DFT results

1. β-gallium sesquiselenide(010) slab (No. 9), terminated by Se over GaSe, from the bulk band edges: HSE06 surface IP 5.94 eV
2. C16H10AgClN2O4(010) slab (No. 7), terminated by O over 2 H (out of C2H2N2), 2 C (out of C2H), ClO (out of C2H2ClO), C2H2O2, C2H2 (out of C2H2ClO), H (out of C2H), H, AgC2, 2 C, C2N2 (out of C2H2N2) and CH2, from the bulk band edges: HSE06 surface IP 7.68 eV
3. NiGaO3, (001) film, about 9 Å thick ({0001} on the underlying hexagonal axes): SCAN+rVV10 IP 5.85 eV
4. hafnium(IV) oxide(101) slab (No. 137), terminated by O over O and 2 Hf, from the bulk band edges: HSE06 surface IP 8.23 eV
5. C24H22Na2O12P4 (P-1), (001) surface, ending in Na over O, from the bulk band edges: r²SCAN+rVV10 surface IP 5.73 eV
6. CaMnSn(100) slab (No. 129), terminated by CaMnSn over CaMnSn, from the bulk band edges: r2SCAN surface IP 3.63 eV
7. rhombohedral YOF (R-3m), (0001) surface: r2SCAN surface IP 6.73 eV
8. FeAsS (P21/c), (001) surface, ending in As over S, from the bulk band edges: HSE06 surface IP 5.53 eV
9. CaAlSiH (P3m1), (10-10) surface, ending in Ca over Si, from the bulk band edges: r2SCAN surface IP 2.53 eV
10. Sr2ZnF6(112) slab (No. 64), terminated by F (out of SrF2) over F and Sr, from the bulk band edges: HSE06 surface IP 8.50 eV
11. WMo2S6, free-standing 2D crystal, +4.5% biaxial strain in its plane: r2SCAN IP 5.79 eV
12. AgCuIn2Se4(001) slab (No. 82), terminated by half a plane of CuIn over 2 Se, from the bulk band edges: HSE06 surface IP 5.05 eV